Computed values

RuPuB4 (space group Cmmm, orthorhombic) was studied in DFT-r2SCAN, where its energy above the convex hull equals 0.0 meV per atom, its atomization energy per atom equals 6.33 eV/atom, its total DOS at the Fermi energy equals 0.34 per eV per atom, its Sommerfeld constant without mass enhancement equals 4.80 mJ/(mol K²), its ρ equals 10.48 g/cc and its formation energy with SOC equals -0.627 eV/atom.

Within DFT-r2SCAN, CaMg2Pd2 (space group I4/mmm) is found to have an energy above the convex hull of 74 meV per atom, an atomization energy per atom of 3.31 eV/atom, a total DOS at the Fermi energy of 0.34 per eV per atom, a Sommerfeld constant without mass enhancement of 4.00 mJ/(mol K²) and a ρ of 4.81 g/cc.

Within DFT-r2SCAN, Al6Zr2Y (space group P6/mmm, hexagonal) is found to have an energy above the convex hull of 103 meV per atom, an atomization energy per atom of 4.61 eV/atom, a total DOS at the Fermi energy of 0.31 per eV per atom, a Sommerfeld constant without mass enhancement of 6.66 mJ/(mol K²) and a ρ of 4.25 g/cc.

Pt3Ge4 (space group R-3m, rhombohedral) was studied in DFT-r2SCAN, where its energy above the convex hull equals 54 meV per atom, its atomization energy per atom equals 5.02 eV/atom, its total DOS at the Fermi energy equals 0.29 per eV per atom, its Sommerfeld constant without mass enhancement equals 4.76 mJ/(mol K²), its ρ equals 11.77 g/cc and its formation energy with SOC equals -0.352 eV/atom.

Within DFT-r2SCAN, AlPt3V12 (space group Pmmm, orthorhombic) is found to have an energy above the convex hull of 22 meV per atom, an atomization energy per atom of 5.23 eV/atom, a total DOS at the Fermi energy of 0.96 per eV per atom, a Sommerfeld constant without mass enhancement of 36.0 mJ/(mol K²), a ρ of 9.30 g/cc and a formation energy with SOC of -0.444 eV/atom.

Within DFT-r2SCAN, Ti2FeSb (space group P21/m) is found to have an energy above the convex hull of 137 meV per atom, an atomization energy per atom of 4.44 eV/atom, a total DOS at the Fermi energy of 0.53 per eV per atom, a Sommerfeld constant without mass enhancement of 5.00 mJ/(mol K²), a ρ of 6.85 g/cc and a formation energy with SOC of -0.296 eV/atom.

W4V5Ti (space group P4/mmm, tetragonal) was studied in DFT-r2SCAN, where its energy above the convex hull equals 31 meV per atom, its atomization energy per atom equals 6.03 eV/atom, its total DOS at the Fermi energy equals 0.98 per eV per atom, its Sommerfeld constant without mass enhancement equals 23.0 mJ/(mol K²), its ρ equals 11.77 g/cc and its formation energy with SOC equals -0.029 eV/atom.

Within DFT-r2SCAN, PtNi2Co (space group Cm, monoclinic) is found to have an energy above the convex hull of 54 meV per atom, an atomization energy per atom of 4.98 eV/atom, a total DOS at the Fermi energy of 0.99 per eV per atom, a Sommerfeld constant without mass enhancement of 9.32 mJ/(mol K²), a ρ of 12.84 g/cc and a formation energy with SOC of -0.049 eV/atom.